First-principles data

According to r²SCAN+rVV10, Fm-3m Ir2P(111)/I41/a CaWO4(101) (remark: this method failed a lab check: work of separation) has a work per unit area to separate the interface into two free surfaces of 0.77 J/m². According to r²SCAN+rVV10, the Tl(0001)–SrMoO4(001) interface (remark: this method failed a lab check: a work of adhesion's change between two substrates) has a reversible work per unit area to separate the interface into two free surfaces of 0.37 J/m², a work of adhesion (limited to the metal's work of cohesion) of 0.37 J/m² and a contact angle of 102 °. According to r²SCAN+rVV10, I-42d CuGaSe2(110)/I4/mmm Na2HgO2(110) has a work per unit area to separate the interface into two free surfaces of 0.586 J/m², a minimum atom–atom distance between film and substrate of 1.86 Å and an interface dipole Δ of 2.22 eV. At the r²SCAN+rVV10 level, F-43m CuBr(100)/P63mc ZnS(10-10) [4H polytype] shows a work per unit area to separate the interface into two free surfaces of 0.597 J/m², a minimum atom–atom distance between film and substrate of 2.23 Å and an interface dipole Δ of 0.106 eV. At the r²SCAN+rVV10 level, P63/mmc BN(0001)/P-4m2 InGaAs2(100) [zincblende (110)] shows a work per unit area to separate the interface into two free surfaces of 0.27 J/m², a minimum atom–atom distance between film and substrate of 3.38 Å and an interface dipole Δ of -0.31 eV. At the r²SCAN+rVV10 level, Fm-3m MgS(100) on C2/m SrBi2O4(100) shows a work per unit area to separate the interface into two free surfaces of 0.340 J/m², a minimum atom–atom distance between film and substrate of 2.10 Å and an interface dipole Δ of 1.47 eV. At the r²SCAN+rVV10 level, I4/mmm Ba2ZrS4(001)/F-43m ZnSe(100) shows a work per unit area to separate the interface into two free surfaces of 0.636 J/m², a minimum atom–atom distance between film and substrate of 2.29 Å and an interface dipole Δ of -1.76 eV. At the r²SCAN+rVV10 level, the Ru(0001)–Al-terminated Ti2AlC(0001) interface (remark: this method failed its lab check) shows a reversible work per unit area to separate the interface into two free surfaces of 4.60 J/m², a work of adhesion (limited to the metal's work of cohesion) of 4.60 J/m² and a contact angle of 65 °. At the r²SCAN+rVV10 level, Fd-3m Ca2Ta2O7(110)/F-43m GaP(110) shows a work per unit area to separate the interface into two free surfaces of 0.86 J/m², a minimum atom–atom distance between film and substrate of 1.96 Å and an interface dipole Δ of -0.88 eV. According to r²SCAN+rVV10, Pm-3m BaZrO3(110)/Pnma CaZrO3(001) has a work per unit area to separate the interface into two free surfaces of 2.94 J/m², a minimum atom–atom distance between film and substrate of 2.09 Å and an interface dipole Δ of 0.501 eV. According to r²SCAN+rVV10, the MoTe2 bilayer (remark: this method failed a lab check: work of separation) has an energy per unit area required to separate the layers of 0.359 J/m². At the r²SCAN+rVV10 level, Fm-3m HfB12(110)/P21/c TaON(100), fit 2 (remark: this method failed a lab check: work of separation) shows a work per unit area to separate the interface into two free surfaces of 2.12 J/m². According to r²SCAN+rVV10, Fm-3m Pt(110)/F-43m CdTe(110) (remark: this method failed a lab check: work of separation) has a work per unit area to separate the interface into two free surfaces of 2.03 J/m². According to r²SCAN+rVV10, Ia-3d Gd3Ga5O12(110) on I-42d CuGaSe2(101) has a work per unit area to separate the interface into two free surfaces of 1.14 J/m², a minimum atom–atom distance between film and substrate of 1.82 Å and an interface dipole Δ of -1.38 eV. According to r²SCAN+rVV10, Im-3m K(110)/Cm B4C(010) (remark: this method failed a lab check: work of separation) has a work per unit area to separate the interface into two free surfaces of 0.95 J/m². At the r²SCAN+rVV10 level, P63/mmc RhTe(10-11)/P-1 Mg2V2O7(001) (remark: this method failed a lab check: work of separation) shows a work per unit area to separate the interface into two free surfaces of 0.45 J/m². According to r²SCAN+rVV10, P63/mcm Ti5Si3(0001)/P63/mmc GaSe(0001) (remark: this method failed a lab check: work of separation) has a work per unit area to separate the interface into two free surfaces of 1.69 J/m². According to r²SCAN+rVV10, I4/mmm CaO2(001)/I-42m Zr3GeO8(001) has a work per unit area to separate the interface into two free surfaces of 0.66 J/m², a minimum atom–atom distance between film and substrate of 2.17 Å and an interface dipole Δ of -0.66 eV. According to r²SCAN+rVV10, Pt(111) on ZrO2(001) (baddeleyite structure) (remark: this method failed a lab check: a work of adhesion's change between two substrates) has a reversible work per unit area to separate the interface into two free surfaces of 1.41 J/m², a work of adhesion (limited to the metal's work of cohesion) of 1.41 J/m² and a contact angle of 109 °. At the r²SCAN+rVV10 level, Fm-3m CaO(100)/I4/mmm Ca4Sb2O(001) shows a work per unit area to separate the interface into two free surfaces of 0.833 J/m², a minimum atom–atom distance between film and substrate of 2.36 Å and an interface dipole Δ of -1.60 eV. At the r²SCAN+rVV10 level, I-42d CuInSe2(110) on P4mm BaTiO3(100), fit 2 shows a work per unit area to separate the interface into two free surfaces of 0.675 J/m², a minimum atom–atom distance between film and substrate of 2.16 Å and an interface dipole Δ of 0.667 eV. According to r²SCAN+rVV10, NiAl(110) on HfO2(111) (baddeleyite structure) (remark: this method failed a lab check: a work of adhesion's change between two substrates) has a reversible work per unit area to separate the interface into two free surfaces of 1.15 J/m², a work of adhesion (limited to the metal's work of cohesion) of 1.15 J/m² and a contact angle of 115 °. According to r²SCAN+rVV10, Pmn21 TaIrTe4(001)/P63/mmc SrCuAs(10-12) (remark: this method failed a lab check: work of separation) has a work per unit area to separate the interface into two free surfaces of 0.688 J/m². According to r²SCAN+rVV10, Fd-3m Ca2Ta2O7(110)/P42/nmc ZrO2(100), fit 2 has a work per unit area to separate the interface into two free surfaces of 1.54 J/m², a minimum atom–atom distance between film and substrate of 1.96 Å and an interface dipole Δ of 0.281 eV. At the r²SCAN+rVV10 level, Pm-3m VTc(100) on Pmmn Ag3Sn(100) shows a work per unit area to separate the interface into two free surfaces of 2.94 J/m², a minimum atom–atom distance between film and substrate of 2.69 Å and a contact potential difference (CPD) of -0.625 eV. According to r²SCAN+rVV10, P-3m1 Ag2F(10-10) on Fm-3m CaSe(100) (remark: this method failed a lab check: work of separation) has a work per unit area to separate the interface into two free surfaces of 1.20 J/m². At the r²SCAN+rVV10 level, Pm-3m SrTiO3(110)/I4mm Pb2ZrTiO6(110) [perovskite (100)] shows a work per unit area to separate the interface into two free surfaces of 1.32 J/m², a minimum atom–atom distance between film and substrate of 1.96 Å and an interface dipole Δ of -0.70 eV. According to r²SCAN+rVV10, Cmmm BiTi8O7(010) on Fm-3m TiN(100) has a work per unit area to separate the interface into two free surfaces of 1.70 J/m², a minimum atom–atom distance between film and substrate of 2.13 Å and a contact potential difference (CPD) of 0.245 eV. According to r²SCAN+rVV10, P21/m V2O5(001)/I41/amd CaCrO4(100) has a work per unit area to separate the interface into two free surfaces of 0.356 J/m², a minimum atom–atom distance between film and substrate of 2.54 Å and an interface dipole Δ of -0.389 eV. According to r²SCAN+rVV10, P63/mmc Ti2AlN(10-10)/P63/mmc Hf(10-10) has a work per unit area to separate the interface into two free surfaces of 2.67 J/m², a minimum atom–atom distance between film and substrate of 2.23 Å and a contact potential difference (CPD) of 0.09 eV. At the r²SCAN+rVV10 level, Ca(111) on CaO(001) (rock salt structure) (remark: this method failed a lab check: a work of adhesion's change between two substrates) shows a reversible work per unit area to separate the interface into two free surfaces of 0.57 J/m², a work of adhesion (limited to the metal's work of cohesion) of 0.57 J/m² and a contact angle of 89 °. According to r²SCAN+rVV10, the CuZn(110)–NiSi(011) interface has a reversible work per unit area to separate the interface into two free surfaces of 2.71 J/m², a work of adhesion (limited to the metal's work of cohesion) of 2.71 J/m², a contact angle of 47 ° and an interface spacing of 1.73 Å.